First-principles data

We ran r2SCAN+rVV10 on Ti2AlN(0001) (P6_3/mmc) on top of AlGa3N4(010) (Cm) [wurtzite (11-20)] (remark: this method failed a lab check: work of separation) and found that its work of separation is 3.34 J/m². We ran r2SCAN+rVV10 on BeSe(110) (F-43m) on top of PtGeSe(010) (Pca2_1) and found that its work of separation is 0.25 J/m², its shortest distance across is 2.20 Å and its interface dipole is -0.39 eV. We ran r2SCAN+rVV10 on W(110) (Im-3m) on top of Ir2Si(010) (Pnma) and found that its work of separation is 6.15 J/m², its shortest distance across is 2.55 Å and its contact potential is -0.0901 eV. We ran r2SCAN+rVV10 on RbDyO2(0001) (R-3m) on top of InSe(0001) (P-6m2) and found that its work of separation is 0.293 J/m² and its shortest distance across is 3.63 Å. When BaF2(110) (Fm-3m) on top of As2Se3(010) (P2_1/c) is calculated with r2SCAN+rVV10, the work of separation is 0.374 J/m², the shortest distance across is 2.86 Å and the interface dipole is -0.701 eV. When ZnS(110) (F-43m) on top of Rb3AuO(110) (Pm-3m), fit 4 is calculated with r2SCAN+rVV10, the work of separation is 0.215 J/m², the shortest distance across is 3.27 Å and the interface dipole is 1.84 eV. We ran r2SCAN+rVV10 on R-3m KErTe2(0001) on P63/mmc MoSe2(0001) and found that its work of separation is 0.31 J/m², its shortest distance across is 3.27 Å and its interface dipole is -2.49 eV. We ran r2SCAN+rVV10 on P63/mmc MoTe2(0001) on Cmcm InBr(111) and found that its work of separation is 0.32 J/m², its shortest distance across is 3.44 Å and its interface dipole is -0.06 eV.